DFT results

When F-43m GaSb(110) on Pnma MoO3(100), fit 2 is calculated with r2SCAN+rVV10, the work of separation is 0.440 J/m^2, the shortest nearest-neighbour distance across the interface is 1.84 angstrom and the interfacial dipole energy is -2.28 eV.